Within PET-OMAD-S (machine-learned potential), hexagonal PdSbSr (P$\bar{6}$m2) is found to have a formation energy of -0.90 eV atom⁻¹.
monoclinic Ag$_2$HgSSnTe$_3$ (Cm) was studied in DFT-PBEsol, where its formation energy equals -0.13 eV atom⁻¹.